Simulation summary

compound	symmetry	method	remark	result
AsIn2P	P-4m2, tetragonal	revPBE	-	unit cell volume 113.7 Å³; number of formula units Z 1
MnSe	Fm-3m, cubic	SevenNet-l3i5 (machine-learned potential)	not the ground state	unit cell volume 158.5 Å³; number of atoms in the cell 8
B1 SSr	-	rVV10	-	unit cell volume 221.4 Å³; number of atoms in the cell 8; volume per atom 27.68 Å³
AlBeC2Lu	P2/m, monoclinic	r2SCAN+rVV10	-	unit cell volume 110.5 Å³; number of atoms in the cell 10
Cl7PrZr	P-1, triclinic	r2SCAN+rVV10	-	unit cell volume (72 atoms) 1992 Å³
Zr2GeBiTe2	P-4m2	r2SCAN+D3(BJ)	-	unit cell volume (6 atoms) 142.8 Å³; volume per atom 23.80 Å³
Co6Fe5Ge	Immm, orthorhombic	PET-OMat-S (machine-learned potential)	-	unit cell volume (Z = 2) 278.5 Å³
Hf2MoN3	P-3m1, trigonal	GGA-PBE	-	unit cell volume 67.27 Å³; number of atoms in the cell 6
NaO3Ru	Pnma, orthorhombic	r²SCAN	-	unit cell volume 212.6 Å³; number of atoms in the cell 20; volume per atom 10.63 Å³
HgIn2S4	Fd-3m, cubic	MACE-MPA-0 (machine-learned potential)	-	unit cell volume (56 atoms) 1342 Å³
rock-salt MgSe	Fm-3m	GGA-PBEsol	-	unit cell volume (8 atoms) 161.7 Å³
Al3C8Ta12	P63/mcm, hexagonal	r²SCAN	-	unit cell volume (46 atoms) 606.7 Å³
BeCa2Sb2	I-42d, tetragonal	r2SCAN+rVV10	-	unit cell volume 516.4 Å³; number of atoms in the cell 20; volume per atom 25.82 Å³
HNaS	Cmme, orthorhombic	r2SCAN+D3(BJ)	-	unit cell volume (Z = 4) 218.6 Å³; volume per atom 18.21 Å³
Ti4SiN3	P63/mmc	r²SCAN	-	unit cell volume 174.2 Å³; number of formula units Z 2
Rb2FBr	P4/mbm	MACE-MPA-0 (machine-learned potential)	-	unit cell volume (8 atoms) 259.8 Å³
YScAl4N6	Pm	GGA-PBEsol	-	unit cell volume 119.3 Å³; number of atoms in the cell 12; volume per atom 9.941 Å³
O2Si	Ima2, orthorhombic	non-SCC DFTB (tight binding)	-	unit cell volume 402.5 Å³; number of atoms in the cell 24; volume per atom 16.77 Å³
CuNi2Ti5	Imm2, orthorhombic	HSE03	-	unit cell volume (Z = 2) 229.5 Å³; volume per atom 14.34 Å³
CuNiO2	C2/m, monoclinic	GGA-PBEsol	doubtful: it relaxed to a cell whose proportions differ from the given one's by over 8%	unit cell volume (Z = 2) 81.18 Å³
ClCrO	Pmmn, orthorhombic	optB86b-vdW	-	unit cell volume (6 atoms) 94.38 Å³; volume per atom 15.73 Å³
AlCuW	Imma, orthorhombic	MACE-MPA-0 (machine-learned potential)	-	unit cell volume 162.9 Å³; number of formula units Z 4
CdZnTe2	P3m1	DFT-LDA	-	unit cell volume 121.8 Å³; number of atoms in the cell 4
AlIn2Sb3	Imm2, orthorhombic	PET-OMat-S (machine-learned potential)	-	unit cell volume 411.0 Å³; number of formula units Z 2; volume per atom 34.25 Å³
As2SSn2Te4	P-3m1, trigonal	DFT-LDA	-	unit cell volume (Z = 1) 241.5 Å³
ordered LiBa0.5Ca0.5Sb	P-3m1, trigonal	optB88-vdW	-	unit cell volume (6 atoms) 167.6 Å³
Sn2PtS2Se4	Cm	PET-OMat-S+D3(BJ) (machine-learned potential)	-	unit cell volume 405.9 Å³; number of atoms in the cell 18
Ta4MoC4	I4/m	GGA-PBEsol	-	unit cell volume 210.8 Å³; number of atoms in the cell 18
Bi2Pd3Se6	I-43m, cubic	HSE	-	unit cell volume 1727 Å³; number of atoms in the cell 44
Ca2MgSe4Y	P2/m, monoclinic	r²SCAN	-	unit cell volume (Z = 1) 192.7 Å³
Ti2W5N8	Cmmm	DFT-LDA	-	unit cell volume 339.3 Å³; number of atoms in the cell 30; volume per atom 11.31 Å³
AsGa2N	Pmn21, orthorhombic	PET-OMAD-S (machine-learned potential)	-	unit cell volume 129.4 Å³; number of formula units Z 2